Calculated properties

| crystal | symmetry | case | method | remark | net magnetization [μB/atom] |
|---|---|---|---|---|---|
| MgInVCl6 | P312 | (11-20) surface, 12.6 Å film | r²SCAN | - | 0.22 |
| Cr5Sb4 | I4/m | - | r²SCAN | - | 0.00 |
| C₃₂H₂₈Cl₂CuN₄ | P-1, #2 | - | r2SCAN+rVV10 | - | 0.01 |
| La2Co4SiGeN2 | Amm2 | spins ferromagnetic | GGA-PBEsol | - | 0.14 |
| Rh8Co | I4/mmm | at 6 GPa | GGA-PBEsol | - | 0.15 |
| CoB4O7 | Cmcm | - | r2SCAN+U | - | 0.00 |
| iron(II) pyrophosphate | C2/m, #12 | +1% uniaxial strain along [010] | LDA | - | 0.73 |
| ScZr₂Rh | P4mm, #99 | - | r²SCAN | - | 0.20 |
| VSn₂ | P6₄22, #181 | on the lattice of NbSn2 | GGA-PBEsol | - | 0.22 |
| K₄YNp₃S₈ | R-3m, #166 | - | r2SCAN+rVV10 | - | 0.75 |
| Rb₂RuBr₂F₄ | P-1, #2 | - | r²SCAN | - | 0.00 |
| NiTi₂Te₅ | P-3m1, #164 | - | r2SCAN+rVV10 | - | 0.01 |
| ZrPt₂Cu | Pmmn, #59 | - | r²SCAN | - | 0.00 |
| CsBa2NiO4 | P4/mbm | - | r2SCAN+U | the magnetic order is undecided | 0.00 |
| NdFe₆Ga₆ | Immm, #71 | - | r²SCAN | 4f moments left out | 1.03 |
| ZrTiSe3 | C2/m | - | r²SCAN | - | 0.00 |
| Ti₂CrGe₆ | C222, #21 | - | r²SCAN | - | 0.00 |
| Gd3Ni8Sn4 | P63mc | - | r²SCAN | - | 1.57 |
| FeRhIr | I4mm | - | r²SCAN | - | 0.00 |
| Sc₄CoRu₂Sn | R-3m, #166 | - | r²SCAN | - | 0.00 |
| Nb₃Co₈Pt | P3m1, #156 | - | r²SCAN | - | 1.15 |
| MnTiF6 | P-1 | -2% biaxial strain in the (010) plane | r²SCAN | - | 0.00 |
| Ta4CoC2 | Cmcm | - | r²SCAN | - | 0.00 |
| Ce₅Mn₂B₆ | R-3m, #166 | - | r²SCAN | - | 0.00 |
| CsIrCl6 | R-3m | - | r2SCAN+rVV10 | - | 0.25 |
| (O₂)Al₂F₈ | I4₁, #80 | - | r2SCAN+rVV10 | - | 0.00 |
| CuU₃O₁₀ | P-1, #2 | - | r²SCAN | - | 0.00 |
| Pb5Zr4TiO15 | Cm | - | HSE | - | 0.00 |
| Sn₂C | P3m1, #156 | - | r²SCAN | the magnetic order is undecided | 0.02 |
| Er₃O₂F₅ | Pnma, #62 | - | r2SCAN+rVV10 | 4f moments left out | 0.00 |
| Tl₂CrPaS₄ | P2/m, #10 | - | r²SCAN | - | 0.62 |
| CeTaV₂O₆ | R3, #146 | - | r2SCAN+U | - | 0.10 |